First-principles data

| crystal | symmetry | functional | remark | net moment [μB/atom] |
|---|---|---|---|---|
| Mn2Co2As2N | I4/mmm | r²SCAN | - | 0.0 |
| neodymium copper rhenium oxide (Nd₄Cu₃ReO₁₂) | Pmmn | r²SCAN | 4f moments left out; the magnetic order is undecided | 0.1 |